DFT results

PBEsol run on K2LiYI6 [R3] finished: unit cell volume (hexagonal axes) = 1173 Å³, number of formula units Z = 3
r2SCAN+U run on Na2Co3F12 [P1] finished: unit cell volume = 211.3 Å³, number of atoms in the cell = 17
PBEsol run on In4N2PAs [Pm] finished: volume of the unit cell = 162.0 Å³, number of atoms in the cell = 8
HSE06 run on ordered Mg0.4Cd0.6Te [R-3m] finished: unit cell volume (hexagonal axes, 30 atoms) = 818.8 Å³
r2SCAN+rVV10 run on ScGe2GaTe5 [P3m1] finished: unit cell volume = 248.7 Å³, number of formula units Z = 1
r2SCAN run on LiYB [Cmcm] finished: cell volume = 230.0 Å³, number of formula units Z = 4
PBEsol run on Ru3RhCo2Al6 [Cm] finished: unit-cell volume = 301.9 Å³, number of atoms in the cell = 24
GFN1-xTB (tight binding) run on ordered Si0.25Ge0.75 [P63mc] finished: unit cell volume = 189.7 Å³, number of atoms in the cell = 8
rev-vdW-DF2 run on TiTa4Mo3Te [P4/nmm] finished: cell volume = 320.6 Å³, number of formula units Z = 2
PBEsol run on beta-cristobalite silica [I-42d] finished: unit cell volume = 181.9 Å³, number of formula units Z = 4
HSE06 run on MnCoLi2 [P4/mmm] (remark: doubtful) finished: unit-cell volume (4 atoms) = 60.58 Å³, volume per atom = 15.14 Å³
r2SCAN+rVV10 run on ScI2Cl [C2/m] finished: unit cell volume = 567.7 Å³, number of formula units Z = 4
PBE run on ordered Hf0.5Zr0.5O2 [P21/m] finished: volume of the unit cell (12 atoms) = 137.3 Å³
r2SCAN run on Sr6GeO8 [Fm-3m] finished: volume of the unit cell = 1005 Å³, number of formula units Z = 4, volume per atom = 16.75 Å³
r2SCAN run on GaSi2PO2N4 [P21] finished: conventional cell volume = 242.0 Å³, number of atoms in the cell = 20
MEAM (force field) run on Mn6FeCo5 [Immm] finished: cell volume = 274.9 Å³, number of formula units Z = 2, volume per atom = 11.45 Å³